When AuZrAsO5 (C2/c) is calculated with HSE06, the formation energy is -1.77 eV/atom.